Simulation summary

Formula  Symmetry  Case  Functional  Remark  Result
C13H16ClN3O2S  P-1, triclinic  -  r2SCAN+rVV10  -  Cl NQCC (absolute value) 67.9 MHz; highest NQR transition frequency for Cl 34.0 MHz
La2O3(0001)/Hf(0001) interface  -  -  r2SCAN+rVV10  -  interlayer distance at the interface 1.23 Å
LiZn2GaS4  I-42m  -  PBEsol on HSE06 bands + spin-orbit coupling  -  isotropic average of the electron mobility at T = 300 K 291.8 cm²/(V s); basal-plane electron mobility at 300 K 296.6 cm²/(V s); electron mobility parallel to c at 300 K 282.2 cm²/(V s); orientation-averaged mobility of holes at 300 K 34.40 cm²/(V s); hole mobility in the ab plane at 300 K 32.95 cm²/(V s); c-axis hole mobility at 300 K 37.29 cm²/(V s)
NiBaTeO6(2-1-12) surface  P312, trigonal  spin-unpolarized  r²SCAN  may be polar  specific surface energy 0.93 J m⁻²